Calculated properties

1. orthorhombic SnGa₃Ba₂ in Fmmm, No. 69: DFT (r2SCAN) volume of the conventional unit cell 1460 Å³, number of atoms in the cell 48, volume per atom 30.42 Å³
2. AgAl5 in Pmmm: optPBE-vdW volume of the conventional unit cell (Z = 1) 101.8 Å³
3. rhombohedral InBi₃Se₃Te₃ in R3m, No. 160: r2SCAN+D3(BJ) unit cell volume (hexagonal axes) 931.7 Å³, number of atoms in the cell 30
4. tetragonal TaZrN in P4/nmm, No. 129: DFT (r2SCAN) unit cell volume 170.6 Å³, number of formula units Z 4, volume per atom 14.22 Å³